{"compound": "Sc2O2S", "space_group": "P63/mmc", "method": "DFT-r2SCAN", "unit cell volume (Z = 2) [Å³]": 135.2}
{"compound": "FePt4Ni3", "space_group": "P4mm", "method": "EAM (force field)", "unit cell volume (Z = 1) [Å³]": 101.4, "volume per atom [Å³]": 12.68}